First-principles data

Within r²SCAN, a crystalline Cu gate on amorphous HfO₂, with 7 O/nm² at the interface (remark: a learned potential made the glass) is found to have a work function of the parted electrode of 5.403 eV and a unrelaxed work of separation of 2.594 J/m².
Within HSE, trigonal K₃LiMn₂Cl₉ (space group P3̄m1) is found to have a calculated gap of one spin of 5.13 eV.
amorphous Ta54Si30Al8La8 oxide was studied in r²SCAN+rVV10 (remark: a learned potential made the glass), where its electronic dielectric constant equals 3.33 and its static dielectric constant equals 11.7.
ZnSeO4·H2O (space group C2/c) was studied in r²SCAN, where its bulk over shear modulus equals 2.24, its longitudinal sound speed equals 4.71 km/s, its transverse sound speed equals 2.49 km/s, its mean sound speed equals 2.79 km/s, its Debye temperature equals 376 K and its minimum lattice thermal conductivity equals 1.1 W/(m K).
Within r²SCAN, tetragonal VW₂Ru₅B₂ (space group P4/mbm) is found to have a nearest neighbours (Ru–B) of 2.13 Å, a nearest neighbours (V–Ru) of 2.55 Å and a nearest neighbours (W–B) of 2.59 Å.
monoclinic Tl₂AgBiF₆ (space group C2/m) was studied in r²SCAN, where its mean Bader charge (Tl) equals 0.88 e, its mean Bader charge (Ag) equals 0.80 e, its mean Bader charge (Bi) equals 2.20 e and its mean Bader charge (F) equals -0.79 e.
orthorhombic Sc₂Co₅Zn₅ (space group Pmmm) was studied in r²SCAN, where its states at the Fermi level equals 0.50 per eV per atom.
rhombohedral AuScS₂ (space group R3̄m) (T = 600 K) was studied in r²SCAN, where its median free path (heat carriers) equals 12 nm, its median speed (heat carriers) equals 2.3 km/s and its median lifetime (heat carriers) equals 6.7 ps.
monoclinic ordered AuIn₀.₅Ga₀.₅ (space group P2₁/m) was studied in r²SCAN, where its calculated band gap equals 0.00 eV.
Within SevenNet-0 (machine-learned potential), neutral V_{Zr} in tetragonal ZrMnPt₂ (space group P4/mmm) (pure-element reservoirs, 32-atom supercell) is found to have a formation energy of 2.87 eV.
Within r²SCAN, AgPd(SO4)2 (space group P-1) is found to have a largest spin moment within a sphere of 0.61 μB.
rhombohedral Hf₂TiN₂ (space group R3̄m) ([0001]–[11̄00] shear strain: +1.12%) was studied in HSE, where its calculated band gap equals 0.00 eV.
monoclinic CsKWS₄ (space group P2₁/m) was studied in r²SCAN+rVV10, where its volume equals 30.3 Å³/atom.
monoclinic K₃NaTh₂O₆ (space group C2/c) was studied in r²SCAN, where its strongest infrared line equals 252 cm-1, its strongest infrared line's intensity equals 1392 km/mol, its total infrared intensity equals 7504 km/mol and its highest polar longitudinal frequency equals 558 cm-1.
Within r²SCAN, hexagonal TmPtIn (space group P6̄2m) is found to have a resistivity at 300 K (a) of 62 μΩ cm and a resistivity at 300 K (c) of 23 μΩ cm.
Within HSE06+SOC, orthorhombic silver indium selenide is found to have a undoped Seebeck coefficient (600 K) of -663 μV/K and a undoped Seebeck coefficient (900 K) of -453 μV/K.